compound; symmetry; method; result
VW2Ru9; P4/mmm; r2SCAN; "energy above hull 66 meV/atom; cohesive energy 6.48 eV/atom; states at Fermi level 0.90 per eV per atom; unenhanced Sommerfeld coefficient 25.4 mJ/(mol K²); density 13.25 g/cm³; formation energy with spin-orbit coupling -0.035 eV/atom"
Mg5Rh2; R-3m; r2SCAN; "energy above hull 0.0 meV/atom; cohesive energy 3.16 eV/atom; states at Fermi level 0.25 per eV per atom; unenhanced Sommerfeld coefficient 4.13 mJ/(mol K²); density 4.50 g/cm³"
YbZnPb; P6_3mc; r2SCAN; "energy above hull 0.0 meV/atom; cohesive energy 2.58 eV/atom; states at Fermi level 0.25 per eV per atom; unenhanced Sommerfeld coefficient 1.74 mJ/(mol K²); density 10.26 g/cm³; formation energy with spin-orbit coupling -0.480 eV/atom"
Cs2KTl2Br7; I4/mmm; r2SCAN+rVV10; "energy above hull 76 meV/atom; cohesive energy 2.80 eV/atom; states at Fermi level 0.19 per eV per atom; unenhanced Sommerfeld coefficient 5.3 mJ/(mol K²); density 4.49 g/cm³; formation energy with spin-orbit coupling -1.321 eV/atom"